Calculated properties

At the r²SCAN+rVV10 level, CsLiLa2S4 (Cmcm) shows a net moment per formula unit of 0.00 μB. According to revTPSS, Zr2VIr3Si3 (No. 38) (remark: another spin order may be lower) has a net moment per formula unit of 1.50 μB. According to r²SCAN, Fe2Ir3 (No. 166) has a net moment per formula unit of 0.00 μB. According to LDA, ScGe2 (No. 63) has a net moment per formula unit of 0.00 μB. At the rev-vdW-DF2 level, Na2NiO2 (No. 166) (remark: another spin order may be lower) shows a net moment per formula unit of 1.28 μB. According to PBEsol, K3Ni6Ge2P4 (No. 8) has a net moment per formula unit of 0.00 μB. According to r²SCAN+rVV10, Cs3Ag4C16F7 (No. 6) has a net moment per formula unit of 0.00 μB. At the r²SCAN level, sodalite-type Sr4Al6O12Te shows a net moment per formula unit of 0.00 μB. At the r²SCAN level, Ti2VSb (No. 40) shows a net moment per formula unit of 0.00 μB. According to r²SCAN, Lu4Ge3 (No. 220) has a net moment per formula unit of 0.00 μB. According to r²SCAN+rVV10, NiAs-type CrSe (remark: not the ground state) has a net moment per formula unit of 4.0 μB. At the r²SCAN level, Ca3Ni2N3 (No. 139) shows a net moment per formula unit of 0.00 μB. According to revPBE, Ru5CoSi2Ge (No. 38) (remark: another spin order may be lower) has a net moment per formula unit of 1.80 μB. At the PBEsol level, FePd2PtNi4 (No. 6) (remark: doubtful: it relaxed to a cell whose proportions differ from the given one's by over 8%; another spin order may be lower) shows a net moment per formula unit of 6.56 μB. At the r²SCAN level, AgGaSiSe4 (Pc) shows a net moment per formula unit of 0.00 μB. According to r²SCAN, OsSbS (No. 14) has a net moment per formula unit of 0.00 μB.